With DFT-r2SCAN, we obtain for WOsAl in I4mm a magnetic moment per formula unit of 0.00 μB.

Calculations on LaVS$_4$ in P2/m with PBE+D3(BJ) (remark: another spin order may be lower) yield a total spin moment per formula unit of 1.93 μB.

Calculations on B$_2$O$_3$ in Cc with r2SCAN+rVV10 yield a net moment of 0.00 μB per formula unit.

With DFT-PBEsol, we obtain for Ac$_3$Bi$_2$Te in Immm a magnetic moment of 0.00 μB per formula unit.

With DFT-r2SCAN, we obtain for VPtSi in P63/mmc a magnetic moment of 0.00 μB per formula unit.

With DFT-r2SCAN, we obtain for Zr$_2$Fe$_{17}$ in P6$_3$/mmc a total magnetic moment of 42.17 μB/formula unit.

With DFT-r2SCAN, we obtain for PrRu4As12 in Im-3 (remark: 4f moments left out) a magnetic moment of 0.00 μB per formula unit.

With DFT-PBEsol, we obtain for Fe$_2$RuMn$_3$Ni$_2$ in R3m (remark: doubtful; another spin order may be lower) a net magnetic moment per formula unit of 3.71 μB.

Calculations on Cs$_3$LaPu$_2$Se$_6$ in C2/m with r2SCAN+rVV10 yield a total magnetic moment of 0.00 μB/formula unit.

With DFT-r2SCAN, we obtain for Sr$_8$Rh$_3$TaO$_{16}$ in I$\bar{4}$ a total spin moment per formula unit of 1.64 μB.

Calculations on YNiO$_3$ in Pnma with DFT (LDA) yield a net moment of 0.55 μB/formula unit.

Calculations on BiCr$_2$FeO$_6$ in R3 with DFT-r2SCAN (remark: another spin order may be lower) yield a magnetic moment per formula unit of 1.0 μB.

With DFT-r2SCAN, we obtain for BaSr$_8$CaSi$_4$Se$_8$ in Pmn2$_1$ a net magnetic moment per formula unit of 0.00 μB.

Calculations on MnRh$_2$Sn in I4/mmm with MS0 yield a net moment per formula unit of 0.00 μB.

With DFT-PBEsol, we obtain for KCuVN$_2$ in P$\bar{4}$m2 (remark: another spin order may be lower) a total magnetic moment of 0.83 μB per formula unit.

With DFT-PBEsol, we obtain for RuOsAl$_2$ in Fm$\bar{3}$m a magnetic moment per formula unit of 0.00 μB.